Simulation summary

formula	symmetry	functional	net magnetic moment μ [μB/atom]
La2CeAu2Zn2Si4	Immm, orthorhombic	r2SCAN	0.10
Sr2NiSi	Amm2, orthorhombic	r2SCAN	0.00